Calculated properties

Q: What does r2SCAN+rVV10 give for a neutral W vacancy in WSeS (space group P-3m1) (site 2d at 1/3 2/3 0.63, W-rich)?
A: The unrelaxed defect formation energy is 5.68 eV.

Q: What does r²SCAN give for a neutral missing Ga atom (v_Ga) in ordered Ga₀.₂₅Al₀.₇₅N (space group Cm, no. 8) (at the Ga-rich extreme)?
A: The unrelaxed defect formation energy is 7.98 eV and the total magnetic moment change ΔM is 3 μB.

Task: estimate the r²SCAN result for a neutral missing Fe atom (v_Fe) in CsCl-type FeCo (at the Fe-rich extreme).
Answer: unrelaxed defect formation energy 2.53 eV and total magnetic moment change ΔM -5 μB

Task: estimate the r²SCAN result for a neutral Ag vacancy in Cu7Ag (space group Fm-3m) (Ag-rich).
Answer: unrelaxed defect formation energy 0.97 eV and total magnetic moment change ΔM 0.0 μB